Compound	Symmetry	Theory	Result	observed
LaRe4Sb12	Im-3	DFT-r2SCAN	density 9.11 g/cm3; energy relative to the most stable decomposition products 167 meV/atom; E_coh 3.82 eV atom⁻¹; D(E_F) 0.68 per eV per atom	-
sodium hexafluoroscandate (Na3ScF6)	R3	DFT-r2SCAN	density 2.83 g/cm3; E_coh 4.77 eV atom⁻¹	Na3ScF6 (β, P21/c): density 2.87 g/cm³ (X-ray density, X-ray diffraction)
MnCoCa2O5	Pnma	r2SCAN+U	density 4.17 g/cm3; D(E_F) 0.054 per eV per atom	-
C3N	P6/mmm	DFT-r2SCAN	density 2.30 g/cm3; E_coh 6.67 eV atom⁻¹; D(E_F) 0.071 per eV per atom	-
Mn2O4H	P2_1/m	r2SCAN+U	density 4.65 g/cm3; energy relative to the most stable decomposition products 8 meV/atom	-
Li2PtZnGa2	P-3m1	DFT-r2SCAN	density 8.26 g/cm3; energy relative to the most stable decomposition products 78 meV/atom; E_coh 3.15 eV atom⁻¹; D(E_F) 0.26 per eV per atom	-
CrB-type ScSi	Cmcm	DFT-r2SCAN	density 3.35 g/cm3; E_coh 5.22 eV atom⁻¹; D(E_F) 0.49 per eV per atom	density 3.36 g/cm³ (CrB type)
AgTlF6	P-1	DFT-PBEsol	density 5.54 g/cm3	-
SnGa5Sm3O14	P3	DFT-r2SCAN	density 6.51 g/cm3; energy relative to the most stable decomposition products 41 meV/atom	-
CaRu2B2	Fddd	DFT-r2SCAN	density 6.06 g/cm3; E_coh 5.81 eV atom⁻¹; D(E_F) 0.51 per eV per atom	-
UCaF6	Amm2	r2SCAN+U	density 6.49 g/cm3	-
CdBaO2	R-3m	r2SCAN+rVV10	density 5.04 g/cm3; energy relative to the most stable decomposition products 231 meV/atom; E_coh 4.20 eV atom⁻¹	-
RuCrSr2O6	Fm-3m	DFT-PBE	density 5.93 g/cm3; energy relative to the most stable decomposition products 76 meV/atom; E_coh 5.39 eV atom⁻¹; D(E_F) 0.13 per eV per atom	-
PtRe3Hf2	P6_3/mmc	DFT-r2SCAN	density 18.00 g/cm3; energy relative to the most stable decomposition products 103 meV/atom; E_coh 7.38 eV atom⁻¹; D(E_F) 0.77 per eV per atom	-
TlTaS2	P63/mmc	DFT-r2SCAN	density 8.37 g/cm3; energy relative to the most stable decomposition products 23 meV/atom; E_coh 4.98 eV atom⁻¹; D(E_F) 0.43 per eV per atom	-
MgPdZn	P4/nmm	DFT-PBEsol	density 6.63 g/cm3; D(E_F) 0.37 per eV per atom	-